First-principles data

BeB4O6(OH)2 [P21]
functional: r²SCAN
formation energy: -2.3 eV atom⁻¹

(N2H6)(HPO3F)2 [C2/c, #15]
functional: r2SCAN+rVV10
formation energy: -1.4 eV atom⁻¹

LaMgIn6 [P4/mmm]
functional: r²SCAN
lightness in the CIE L*a*b* color space: 92
redness (a*): -2
b* coordinate in CIELAB colour space: 5
chroma C*: 5

ReNbS4 [R3m, #160], on the lattice of ReVS4
functional: r2SCAN+D3(BJ)
DOS within ~0.2 eV of EF: 0.507 states/eV per atom
spin polarization near the Fermi level: 40.77 %
largest single-site spin moment (m_max): 0.364 Bohr magnetons

Sc2TiAlN [P4/mmm, #123]
functional: r²SCAN
average Bader charge of Sc: 1.45 e
average Bader charge of Ti: 1.05 e
average Bader charge of Al: -1.89 e
average Bader charge of N: -2.05 e

CaSc2Pd4Zn [R-3m]
functional: r²SCAN
modulus of rigidity: 24.2 GPa
Young's modulus E: 64.9 GPa
Poisson ratio: 0.34
theoretical density: 7.18 g/cm^3
modulus of hydrostatic compression: 53.5 GPa
universal anisotropy: 1.4

Fe2Co [P4/mmm]
functional: r2SCAN + SOC
hardness parameter κ: 0.13
total spin magnetisation (μ₀M_spin): 2.49 T
experimental value: Fe2Co (phase not stated): saturation magnetisation = 2.43 T (298 K, saturation induction, approximate composition)

Sc4In2O9 [P-3c1, #165], F(O) defect, site 6f at 0.31 0 0.25, in the growth that favours it most
functional: r2SCAN with HSE06 band edges
E_form (EF at midgap): -0.12 eV

V6Ru5Ir [P2/m, #10]
functional: r²SCAN
formation energy: -0.4 eV atom⁻¹

RbMnHP3O10 [C2, #5]
functional: r2SCAN+U
number of 4p electrons per rubidium atom in filled states: 6.0
band center ε_4p − E_VBM of occupied Rb states: -8.82 eV
number of 3d electrons per manganese atom in filled states: 4.8
band center ε_3d − E_VBM of occupied Mn states: -3.63 eV
number of 1s electrons per hydrogen atom in filled states: 0.4
band center ε_1s − E_VBM of occupied H states: -8.10 eV

Hf2OS [P6_3/mmc, #194]
functional: SOGGA
computed VBM–CBM gap: 0.0 eV

amorphous (Hf0.68Si0.32)O2
functional: r2SCAN+rVV10
remark: a learned potential made the glass
minimum thermal conductivity at 300 K (Cahill-Pohl model): 0.90 W/(m K)
κ_min (Cahill-Pohl, high-T limit): 1.0 W/(m K)
longitudinal sound velocity: 4.73 km s⁻¹
vT: 2.56 km s⁻¹

LaMg5Ga2 [Immm, #71], (121) slab
functional: r²SCAN
E_vac − EF: 3.7 eV

Cs2U3HfO12 [R-3m, #166]
functional: r²SCAN
E_hull: 0.0 meV atom⁻¹
E_coh per atom: 6.46 eV atom⁻¹
theoretical density: 6.67 g/cm^3
formation energy per atom including spin-orbit coupling: -3.268 eV atom⁻¹

lanthanum oxytelluride [I4/mmm, #139], at 300 K
functional: r²SCAN
a-axis lattice thermal conductivity: 9.7 W/(m K)
lattice thermal conductivity along the b axis: 9.7 W/(m K)
LTC along the c-axis: 4.0 W/(m K)

Ca5As3 [P63/mcm]
functional: HSE
computed VBM–CBM gap: 0.0 eV

BaTeS2 [Imm2, #44], free carriers (electrons)
functional: HSE06 + SOC
S (300 K, doping 1e+18 cm⁻³): -535 μV/K
S (300 K, doping 1e+19 cm⁻³): -339 μV/K
S (300 K, doping 1e+20 cm⁻³): -164 μV/K
S (300 K, doping 1e+21 cm⁻³): -66 μV/K

KNpS2 [R-3m, #166]
functional: r2SCAN+rVV10
first-neighbor distance r(Np–S): 2.84 Å
first-neighbor distance r(K–S): 3.20 Å

BaK2HfSe3S [P1, #1]
functional: GGA-PBEsol
volume: 32 Å³/atom

Sc2NiGa2 [Amm2, #38]
functional: r²SCAN
K0: 93 GPa

Ca5FeSi6O18 [P-1, #2], at 300 K
functional: r2SCAN+U
50% thermal conductivity accumulation frequency at 100 nm grain size: 75 1/cm
90% thermal conductivity accumulation frequency at 100 nm grain size: 401 1/cm

SrThBr6 [R-3, #148], on the lattice of SrThCl6
functional: PET-MAD-S 1.6 (machine-learned potential)
remark: without LO-TO splitting
highest Γ-point phonon frequency: 199 1/cm

Lu2TiO5 [Pnma, #62]
functional: r²SCAN
Lu-projected ⟨ωph⟩: 130 1/cm
Ti-projected ⟨ωph⟩: 376 1/cm
O-projected ⟨ωph⟩: 437 1/cm

NaGaP2Se6 [P-31c, #163]
functional: r2SCAN+rVV10
formation energy: -0.5 eV atom⁻¹

C8H32B6CrO2 [P2_1/c, #14], at 6 GPa
functional: GGA-PBEsol
remark: not the ground state; doubtful: the run may have ended in a false, metastable or unconverged electronic or spin state
harmonic mean of the directional hole effective masses: 7.090 m0
largest single-site spin moment (m_max): 1.784 Bohr magnetons

TaPd14Cu [P4/mmm, #123]
functional: r²SCAN
N_5d(EF) of Ta in states/(eV·Ta atom): 0.23
N_4d(EF) of Pd in states/(eV·Pd atom): 0.84
N_3d(EF) of Cu in states/(eV·Cu atom): 0.14

Ba3Cr2MoO9 [P6_3/mmc, #194]
functional: r2SCAN+U
dν/dP of the highest-wavenumber mode: 5.3 cm-1/GPa
mode Grüneisen parameter γ of the highest optical phonon: 0.98
lowest Grüneisen parameter among modes from 50 cm-1 upward: 0.48
volumetric elastic modulus: 140 GPa

BaPdAgIn [R3m, #160]
functional: r²SCAN
reflectance at 450 nm: 44 %
reflectance at 550 nm: 53 %
reflectance at 633 nm: 56 %
reflectance at 650 nm: 59 %

TiPtSi [F-43m, #216]
functional: r²SCAN
remark: signs depend on the cell's orientation
linear electrooptic coefficient r41 (electronic only): -0.43 pm/V

BaAg2SnTe3S [P1, #1]
functional: r2SCAN+rVV10
first-neighbor distance r(Sn–S): 2.42 Å
first-neighbor distance r(Ag–S): 2.51 Å
first-neighbor distance r(Ag–Te): 2.74 Å
first-neighbor distance r(Sn–Te): 2.75 Å
first-neighbor distance r(Ba–S): 3.28 Å

defect chalcopyrite HgAl2Se4 [I-4], Mg on Al's site, site 2c at 0 0.5 0.25
functional: r2SCAN with HSE06 band edges
FWHM at 300 K of the luminescence from electron capture by a centre of charge 0: 0.44 eV

La2Pt4AgAl3 [P-4m2, #115]
functional: r²SCAN
reflectance at 450 nm: 42 %
reflectance at 550 nm: 48 %
reflectance at 633 nm: 59 %
reflectance at 650 nm: 59 %